Lu$_2$YLaO$_6$ (Pm) / DFT (r2SCAN) / unit-cell volume: 139.2 Å³ / number of formula units Z: 1
HfWN2 (Ama2) / DFT (PBE) / unit-cell volume (32 atoms): 353.6 Å³
Ba$_8$As$_4$OH$_2$ (I4/mmm) / DFT (r2SCAN) / unit-cell volume (Z = 2): 930.4 Å³
Sc$_2$YLaO$_6$ (P4/mmm) / SevenNet-l3i5 (machine-learned potential) / unit-cell volume: 132.6 Å³ / number of atoms in the cell: 10
SrAgVO4 (P21/m) / DFT (r2SCAN) / unit-cell volume: 210.1 Å³ / number of formula units Z: 2
cubic perovskite CaCsF$_3$ / DFT (PBEsol) / unit-cell volume (5 atoms): 90.91 Å³ / volume per atom: 18.18 Å³
ZrMgO$_3$ (Amm2) / DFT (PBEsol) / unit-cell volume: 140.4 Å³ / number of atoms in the cell: 10
natalyite (VNaSi$_2$O$_6$) / PBE+U / unit-cell volume (40 atoms): 447.6 Å³